First-principles data

r2SCAN+U shifted to the HSE06 gap gives CdNi2F6 (P4_2/mnm, No. 136) an energy at which direct absorption first reaches 1 per micrometre of 6.32 eV, a calculated E_onset − Eg of 0.99 eV, an energy at which direct absorption first reaches 10 per micrometre of 6.49 eV, a direct absorption coefficient at 589 nm of 0.00 per μm and a limiting efficiency of a 0.5-micrometre-thick solar cell based on the direct absorption spectrum of 0.0 %. r2SCAN shifted to the HSE06 gap+SOC predicts that Rb6AtCl5 (C2/m, No. 12) has an energy at which direct absorption first reaches 1 per micrometre of 4.39 eV, a calculated E_onset − Eg of 0.08 eV, an energy at which direct absorption first reaches 10 per micrometre of 5.70 eV, a direct absorption coefficient at 589 nm of 0.00 per μm and a limiting efficiency of a 0.5-micrometre-thick solar cell based on the direct absorption spectrum of 0.0 %. r2SCAN shifted to the HSE06 gap predicts that Li3MnH7 (Cm, No. 8) has an energy at which direct absorption first reaches 1 per micrometre of 3.91 eV, a calculated E_onset − Eg of 1.09 eV, an energy at which direct absorption first reaches 10 per micrometre of 5.29 eV, a direct absorption coefficient at 589 nm of 0.00 per μm and a limiting efficiency of a 0.5-micrometre-thick solar cell based on the direct absorption spectrum of 0.8 %. r2SCAN+U shifted to the HSE06 gap predicts that Ca2CrF6 (P4_2/mnm, No. 136) has an energy at which direct absorption first reaches 1 per micrometre of 6.48 eV, a calculated E_onset − Eg of 2.90 eV, an energy at which direct absorption first reaches 10 per micrometre of 8.92 eV, a direct absorption coefficient at 589 nm of 0.00 per μm and a limiting efficiency of a 0.5-micrometre-thick solar cell based on the direct absorption spectrum of 0.2 %.